Calculated properties

At the r²SCAN linear response level, ScMnPt2 [P4/mmm] (transition: Néel) shows a mean-field Néel temperature by linear response of 893 K, a Curie-Weiss temperature by linear response of 21 K, a magnon bandwidth by linear response of 169 meV and a magnon speed by linear response of 47.6 km/s.